When monoclinic Ba$_5$Zr$_2$N$_6$ [C2/c, monoclinic] is calculated with HSE, the theoretical bandgap is 2.1 eV. When monoclinic Bi$_7$Ta$_3$O$_{18}$ [C2/m, monoclinic] is calculated with r²SCAN, the electronic dielectric permittivity ε$_{el}$ (r2SCAN meta-GGA) is 5.73. When tetragonal InAlPSb [P$\bar{4}$m2, tetragonal] is calculated with SG4, the c$_{44}$ is 35.35 GPa, the Poisson's ratio (Hill) is 0.303, the empirical Vickers hardness estimate is 4.158 GPa, the speed of sound (longitudinal, polycrystalline) is 4.623 km/s, the shear sound speed (polycrystalline) is 2.458 km/s and the Debye temperature derived from elastic moduli is 273.2 K. We ran r2SCAN+U on tetragonal Li$_2$UPuF$_8$ [I$\bar{4}$, tetragonal] and found that its mean Bader effective charge Q$_B$ of Li is 0.92 e, its mean Bader effective charge Q$_B$ of U is 2.40 e, its mean Bader effective charge Q$_B$ of Pu is 2.35 e and its mean Bader effective charge Q$_B$ of F is -0.82 e. When Cs2NaYSb2 [Ibam, #72] is calculated with r2SCAN+rVV10 shifted to the HSE06 gap, the theoretical offset of the absorption onset above the band gap is 0.39 eV, the photon energy at which the direct absorption coefficient reaches 10 μm⁻¹ is 2.26 eV, the direct contribution to the absorption coefficient at 589 nm is 0.39 per μm and the maximum theoretical PV efficiency for a 0.5-micrometer-thick absorber (direct absorption only) is 18.4 %. We ran PET-OMat-S (machine-learned potential) on B4N2PAs [P3m1] and found that its c$_{44}$ is 141.5 GPa, its Poisson's ratio (Hill) is 0.234, its empirical Vickers hardness estimate is 18.77 GPa, its speed of sound (longitudinal, polycrystalline) is 9.504 km/s, its shear sound speed (polycrystalline) is 5.598 km/s and its Debye temperature derived from elastic moduli is 879.2 K. When a substitutional Er impurity at the In site in ZnInGaO4 (indium gallium zinc oxide) [R3m, rhombohedral] is calculated with DD-RSH-CAM, the zero-phonon line energy E$_{ZPL}$ for capture of an electron by the defect with charge +1 is 3.41 eV, the lattice relaxation energy for electron capture by the +1 charge state is 1.32 eV, the average vibrational quantum for electron capture by a centre of charge +1 is 41 meV, the lower bound on the Huang–Rhys factor S for electron capture in charge state +1 is 32.5, the classical barrier height E$_b$ for radiationless electron capture at defect charge +1 is 0.82 eV and the peak emission energy E$_{em}$ for electron capture at charge +1 (if radiative) is 2.08 eV. When Cu$_2$MnAl Heusler alloy is calculated with GGA-PBEsol, the λ$_{ep}$ (minority spin) is 0.21 and the transport EPC parameter in the minority spin channel is 0.24.